Simulation summary

Crystal, Functional, Volume of the conventional unit cell (16 atoms) [Å³]
Heusler Ni2NbAl, DFT-PBE, 215.5